Calculated properties

Within r2SCAN+DMFT at 600 K with a fixed double counting, Sm2Mn2Fe15 in R-3m (remark: 4f levels left out) is found to have a daylight transmittance of a metal's 10 nm film by DMFT of 20 %, a paramagnet's gap in DMFT's optics of 0.0 eV, a weight of the conductivity under 0.5 eV by DMFT, as a share of the bands' of 80 %, an absorption coefficient at 5000 nm by DMFT of 30.9 per μm, a reflectance at 5000 nm by DMFT of 85 % and a solar absorptance of a flat surface by DMFT of 32 %.